Task: estimate the r2SCAN result for SrMg5Ni2 [Immm].
Answer: unit cell volume (Z = 2) 346.7 Å³